Compound & Symmetry & System & Theory & Result \\
\hline
TaYN$_2$ & P6$_3$/mmc, No. 194 & - & DFT (PBEsol) & lowest optical phonon at the zone centre (negative if imaginary) 99.04 cm⁻¹ \\
CuCaRb$_2$Cl$_5$ & Cmc2$_1$, No. 36 & - & r²SCAN+rVV10 & electron density of states mass 0.45 m_e; effective density of conduction states at 300 K 7.5e+18 per cm³; distance to the next conduction band 0.37 eV; hole mass 3.5 m_e; hole density of states mass 6.3 m_e; effective density of valence states at 300 K 3.9e+20 per cm³ \\
Al$_2$Fe$_3$Si$_4$ & Cmcm, No. 63 & - & revTPSS & magnetic moment 0.00 μB/atom \\
MgCe$_2$Rb$_2$S$_6$ & C2/m, No. 12 & - & r²SCAN+rVV10 & distance to the next valence band 0.00 eV \\
PtBa$_2$O$_4$ & I4$_1$/acd, No. 142 & - & r²SCAN shifted to the HSE06 gap & refractive index at long wavelengths 2.60; electronic permittivity 6.77; refractive index at 589 nm 3.59; birefringence at long wavelengths 0.382; birefringence at 589 nm 1.552; onset of direct absorption at 1 per μm 2.16 eV \\
K$_5$Te$_3$ & I4/m, No. 87 & - & r²SCAN+rVV10 & gap slope with pressure -78.7 meV/GPa; calculated gap slope with log volume 1.42 eV; calculated least direct gap slope with log volume 1.01 eV; hydrostatic bulk modulus 18.0 GPa \\
Y$_8$Si$_{11}$ & Imm2, No. 44 & (0 1 3)-oriented surface, outermost layer Y, subsurface Si and Si & r2SCAN meta-GGA & work function 3.53 eV \\
YPd6Sb & P4/mmm & - & MACE-MPA-0 (machine-learned potential) & formation energy -0.62 eV/atom \\